LuCuO2 [R-3m]
functional: r2SCAN+U+rVV10
unit cell volume (hexagonal axes, Z = 3): 172.3 Å³
volume per atom: 14.36 Å³

La2Zr2O7 [Fd-3m]
functional: r2SCAN+SOC
conventional cell volume (Z = 8): 1265 Å³
volume per atom: 14.37 Å³

triclinic BiLa4As2Te [P-1]
functional: r2SCAN
volume of the conventional unit cell: 520.7 Å³
number of atoms in the cell: 16

monoclinic Sn2LiAs2 [C2/m]
functional: PBE
cell volume V (10 atoms): 241.4 Å³

hexagonal InNb4B2P [P-6m2]
functional: MACE-MPA-0 (machine-learned potential)
unit cell volume: 121.8 Å³
number of formula units Z: 1
volume per atom: 15.23 Å³

rhombohedral Pd2Rh3 [R-3m]
functional: r2SCAN
cell volume V (hexagonal axes, Z = 3): 212.7 Å³

orthorhombic GaRbO2 [Cmce]
functional: r2SCAN
volume of the conventional unit cell: 559.0 Å³
number of formula units Z: 8

stibiocolumbite (NbSbO4)
functional: r2SCAN+rVV10
unit cell volume: 321.1 Å³
number of atoms in the cell: 24
volume per atom: 13.38 Å³

orthorhombic ScSI [Pmmn]
functional: r2SCAN+D4
cell volume: 179.8 Å³
number of atoms in the cell: 6

zincblende tungsten monocarbide
functional: PBEsol
unit cell volume (Z = 4): 101.6 Å³
volume per atom: 12.70 Å³

L12 AlZr3
functional: PBE+D3
unit-cell volume: 80.76 Å³
number of formula units Z: 1

rocksalt sodium fluoride
functional: r2SCAN
conventional cell volume: 97.04 Å³
number of atoms in the cell: 8
volume per atom: 12.13 Å³

tetragonal NbZr3CN3 [P4/mmm]
functional: MACE-MPA-0 (machine-learned potential)
unit cell volume: 96.00 Å³
number of formula units Z: 1
volume per atom: 12.00 Å³

Hf7Ir [I4/mmm]
functional: SG4
unit cell volume (Z = 2): 320.6 Å³

tetragonal Au2ScBa [P4/mmm]
functional: HSE06
unit cell volume (4 atoms): 98.62 Å³
volume per atom: 24.65 Å³

rutile titanium(IV) oxide
functional: AM05
volume of the conventional unit cell: 62.41 Å³
number of atoms in the cell: 6
volume per atom: 10.40 Å³

Li2Sr6Cr2ON8 [P-1]
functional: r2SCAN
conventional cell volume: 286.1 Å³
number of formula units Z: 1
volume per atom: 15.06 Å³

monoclinic LiK5Ge2O7 [P21/c]
functional: r2SCAN
cell volume V (60 atoms): 981.6 Å³

orthorhombic BeSiAs2 [Pna21]
functional: r2SCAN+rVV10
unit-cell volume (16 atoms): 300.8 Å³

TaNbCo4 [P-3m1]
functional: PBE
unit cell volume: 152.1 Å³
number of atoms in the cell: 12
volume per atom: 12.68 Å³

orthorhombic SnZrSiO6 [Pmna]
functional: r2SCAN+rVV10
volume of the conventional unit cell (Z = 8): 806.4 Å³

rhombohedral Ga4V8BC3 [R3m]
functional: r2SCAN
unit cell volume (hexagonal axes, Z = 3): 571.3 Å³
volume per atom: 11.90 Å³

orthorhombic TiHf3C2N2 [Pmm2]
functional: PBEsol
volume of the unit cell: 90.81 Å³
number of formula units Z: 1

tetragonal NbTi3Zr4Ge4 [I-42m]
functional: PBEsol
unit cell volume (Z = 2): 426.0 Å³

RbMo2O4 [C2/c]
functional: r2SCAN
unit cell volume: 795.8 Å³
number of formula units Z: 8
volume per atom: 14.21 Å³

tetragonal MgRb2Br2Cl2 [I4/mmm]
functional: r2SCAN
cell volume V: 457.0 Å³
number of formula units Z: 2

NaDyS2 [R-3m]
functional: rev-vdW-DF2
unit cell volume (hexagonal axes): 268.1 Å³
number of formula units Z: 3

rhombohedral Cd2Mg3O5 [R-3m]
functional: PBEsol
cell volume (hexagonal axes): 324.6 Å³
number of formula units Z: 3

Cu3Au-type SnPt3
functional: LAK
volume of the unit cell: 67.86 Å³
number of formula units Z: 1
volume per atom: 16.97 Å³

tetragonal Ga3LaMg4 [P4/mmm]
functional: r2SCAN
volume of the unit cell: 180.3 Å³
number of atoms in the cell: 8

Ba2ZrSnO6 [I4/m]
functional: vdW-DF-cx
unit cell volume (Z = 2): 291.9 Å³

NbRhAu [I4mm]
functional: r2SCAN
cell volume V (6 atoms): 98.45 Å³